Calculated properties

triclinic Tl₂SiSe₃ (P1̄, no. 2) / MACE-MPA-0 (machine-learned potential) / volume of the unit cell 390.1 Å³ / number of formula units Z 2
Pb2Tb2O7 (Fd-3m) / r²SCAN+rVV10 / unit cell volume (88 atoms) 1211 Å³
Mg2ZrBr6 (P-3m1) / r²SCAN+rVV10 / unit cell volume (Z = 1) 232.9 Å³
trigonal Pb₂Bi₂Te₅ (P3̄m1, no. 164) / optB88-vdW / unit cell volume 337.6 Å³ / number of atoms in the cell 9 / volume per atom 37.51 Å³
monoclinic Zn₅CN₂ (P2₁, no. 4) / r²SCAN+rVV10 / cell volume 1095 Å³ / number of formula units Z 10
monoclinic Ti₁₀In₉Ge₁₀ (P2₁, no. 4) / r2SCAN / volume of the unit cell (Z = 2) 1158 Å³
Li5TlB4 (P-3m1) / r2SCAN / cell volume (10 atoms) 137.5 Å³
orthorhombic Mo₂WPt₆Cu₃ (Cmmm, no. 65) / optPBE-vdW / unit cell volume (24 atoms) 356.6 Å³